Simulation summary

Y7SbSe5 [Cmcm] by r²SCAN+rVV10 -> magnetic moment 0.06 μB per atom
CdMgTeS [P3m1, No. 156] by r²SCAN+rVV10 -> magnetic moment 0.00 μB per atom
NiO [R3m] by r2SCAN -> magnetic moment 1.00 μB per atom
GeSi7O16 [P3121] by r2SCAN -> magnetic moment 0.00 μB per atom
SnIrMnTi(110) surface [F4̄3m, No. 216], 8.7 Å slab by HSE06 (remark: doubtful) -> magnetic moment 1.00 μB per atom
Co₂Pt₅Zr [I4/mmm, No. 139], ferromagnetic order by HSE06 -> magnetic moment 0.67 μB per atom
Fe₂WCSn [P4/mmm, No. 123] by LDA -> magnetic moment 0.52 μB per atom
Ga₂CoIr₂FeHf₂ [P4̄m2, No. 115] by PBEsol+SOC -> magnetic moment 0.10 μB per atom